Calculated properties

Task: estimate the MACE-MPA-0 (machine-learned potential) result for WPtCu (space group No. 107).
Answer: lowest q = 0 optical phonon frequency ν_opt (minus sign if imaginary) 104.2 cm^-1

Q: What does PBEsol give for ordered In0.25Al0.75Sb (space group No. 121) ((100) in-plane biaxial strain of -2%)?
A: The lowest q = 0 optical phonon frequency ν_opt (minus sign if imaginary) is 48.45 cm^-1.